Simulation summary

r2SCAN+rVV10 run on C₆H₁₀Cl₂N₄ (space group No. 14) finished: unit-cell volume = 425.9 Å³, number of atoms in the cell = 44
PET-OMat-S (machine-learned potential) run on Eu₂Fe₄AsP₃ (space group No. 38) finished: unit-cell volume = 315.7 Å³, number of formula units Z = 2
r2SCAN+rVV10 run on Ta₂Ti₃C₅ (space group No. 71) finished: unit-cell volume (Z = 2) = 210.0 Å³
DFT-HSE06 run on Cs₂RuF₂IBr₃ (space group No. 42) finished: unit-cell volume = 1296 Å³, number of atoms in the cell = 36
PET-OMAD-S+D3(BJ) (machine-learned potential) run on CsKPdF6 (space group F-43m) finished: unit-cell volume (36 atoms) = 619.9 Å³, volume per atom = 17.22 Å³
DFT-r2SCAN run on BaCa(O₂)₂ (space group No. 2) finished: unit-cell volume = 180.5 Å³, number of formula units Z = 2, volume per atom = 15.04 Å³
DFT-r2SCAN run on Fr2TlRhF6 (space group Fm-3m) finished: unit-cell volume (Z = 4) = 805.7 Å³
DFT-r2SCAN run on Re₄NiOs₅ (space group No. 38) finished: unit-cell volume = 278.2 Å³, number of formula units Z = 2